Simulation summary

[r2SCAN+rVV10] Zn(H2SO4)2(HSO4)2 (P21/c): C11 = 49.7 GPa, C12 = 31.3 GPa, C13 = 10.4 GPa, C22 = 73.3 GPa, C23 = 11.6 GPa, C33 = 27.1 GPa
[r²SCAN] FeCo2 (C2/m): bulk modulus B0 = 200 GPa
[r2SCAN+rVV10 with HSE06 band edges] C16H13ClO2S (P-1), N_{O}, site 2i at 0.16 0.33 0.49, in equilibrium with the phases into which the crystal would decompose (remark: further charges may be stable): E_form at the VBM (q = 0) = 1.78 eV, E_form at the VBM (q = -1) = 3.28 eV
[r²SCAN] Ba2Se3S (P1) (remark: signs depend on the cell's orientation): second-order non-linear optical coefficient d22 = -5.04 pm/V, second-order non-linear optical coefficient d32 = 2.00 pm/V, second-order non-linear optical coefficient d13 = 1.41 pm/V, second-order non-linear optical coefficient d12 = -1.16 pm/V, second-order non-linear optical coefficient d16 = -1.15 pm/V, second-order non-linear optical coefficient d31 = -0.74 pm/V
[r²SCAN] TlBi(SO4)2 (R-3): distance to the convex hull = 20 meV atom⁻¹, cohesion energy = 4.20 eV per atom, D_calc = 5.41 g/cm3, formation energy with SOC = -1.388 eV per atom
[GGA-PBEsol] Sn4Ge7Si (P3m1): bulk modulus B0 = 56 GPa
[EAM (force field)] hcp Co (P63/mmc), -2% uniaxial strain along [1-100]: strain energy = 3.274 meV atom⁻¹, longitudinal stress in uniaxial tension (+) or compression (−) = -4.709 GPa
[r2SCAN+rVV10] glassy Sn15.9Ga11In5.7Zn5.3O62.1 (remark: a learned potential made the glass): phonon heat capacity Cv(500 K) in the harmonic approximation = 0.480 J/g·K, phonon heat capacity Cv(600 K) in the harmonic approximation = 0.496 J/g·K
[r2SCAN shifted to the HSE06 gap] Eu2GeS4 (P21/m): theoretical absorption edge offset above Eg = 0.07 eV, threshold energy for direct absorption of 10 per micrometer = 2.39 eV, direct contribution to the absorption coefficient at 589 nm = 3.9 per μm, ideal solar cell efficiency for a 0.5 μm thick absorber with direct absorption only = 22.1 %
[r2SCAN+SOC] Nb8CN3 (P-3m1), neutral V_{C}, 48-atom cell: DOS within ~0.4 eV of EF = 0.485 states/eV per atom
[r2SCAN+rVV10] LiBaScTe3 (Cmcm): theoretical VBM–CBM gap = 0.88 eV
[r2SCAN+rVV10] Cs2Ag12Te7 (P-3): volume per atom = 26.1 Å^3/atom
[r2SCAN+U] BiNiV2O8 (P-3m1): depth of the opposite-spin VBM below the overall VBM = 0.60 eV, opposite-spin conduction band edge above the CBM = 2.68 eV
[r²SCAN] FeAl3Si2 (Pbcn), dilute Nb solute (remark: it replaces Al; with a chemical potential of -0.04 eV for the replaced atom): heat of solution with respect to the pure elemental solute = 0.17 eV
[r2SCAN+rVV10] AgAsS3 (Pnma): distance to the convex hull = 133 meV atom⁻¹, cohesion energy = 3.10 eV per atom, D_calc = 3.81 g/cm3
[r2SCAN+U] Ba2MnSnO6 (Fm-3m): net spin moment = 0.00 μB per atom
[r2SCAN+rVV10] Hf3Se2 (I4/mmm): resistivity × MFP, worst axis = 125 ×10⁻¹⁶ Ω m²
[r2SCAN+rVV10] KAu3S2 (P-3m1): heat of formation = -0.43 eV per atom
[r²SCAN] Cs10AgCu4Nb4SbTe20 (C2): theoretical VBM–CBM gap = 0.66 eV
[r²SCAN] InAl2As2P (Cm): volume per atom = 23.8 Å^3/atom
[HSE] Ba4Sn3O10 (I4/mmm), F_{O}, site 4e at 0 0 0.21: (+/0) charge transition level above the VBM = 3.11 eV, (+/0) charge transition level below the CBM = 0.01 eV
[r2SCAN+rVV10] TlCu2IBr2 (P21/m): heat of formation = -0.50 eV per atom
[r2SCAN+rVV10] PbIn2UCl8 (P2/m): electron band mass = 17.00 mₑ
[CCSD(T) embedded in RPA+] GaP, F migration by the interstitial mechanism, zinc-blende, charge -1 (remark: The region's orbitals weren't clearly set apart from the rest in both structures, so the two regions may not be alike; not checked against measurements): 3D migration barrier = 1.09 eV
[r2SCAN+U] Fe4O2(O3)(AsO4)3(O2)2 (Cmm2): net spin moment = 0.00 μB per atom
[r²SCAN] Hf3TaC4 (R-3m): DOS at the Fermi level (SOC included) = 0.21 per eV per atom, atomisation energy per atom including spin-orbit effects = 8.01 eV per atom
[HSE] Ca4As2S(001) surface (I-42d), top layer half a plane of S, then 2 Ca, from the bulk band edges: surface electron affinity χ = 1.63 eV
[r²SCAN] Ta3Tc(103) surface (P4/mmm): vacuum work function = 4.38 eV
[r2SCAN+rVV10] fcc Pt(110)/monoclinic MgV2O6(001) junction: shortest film–substrate distance = 2.02 angstrom, interface dipole potential = 0.436 eV
[r2SCAN+DMFT at 600 K with U = 5.9 eV and a fixed double counting, paramagnetic] Ti2VPt5 (Ibam), u: 5.9, double counting: fixed, bands: r2scan, kelvin: 600: PM-state E_gap (DMFT) = 0.0 eV, ratio of the DMFT effective mass to the band mass = 1.33, largest long-lived local moment of the paramagnet along a single axis from dynamical mean-field theory = 0.64 μ_B, largest equal-time local moment ⟨m_z²⟩^(1/2) from dynamical mean-field theory (DMFT) = 1.975 μ_B
[r2SCAN+rVV10] Ca6Ag2SnTe3 (C2/m): volume per atom = 31.6 Å^3/atom
[r²SCAN] MnGaSi (I4/mmm) (remark: metallic, and in good metals electrons carry most of the heat): K/G = 1.73, longitudinal speed of sound = 6.52 km/s, sound velocity vT (shear mode) = 3.73 km/s, Debye sound velocity vD = 4.14 km/s, Debye temperature TD = 521 K, lower limit of lattice thermal conductivity = 1.4 W/m-K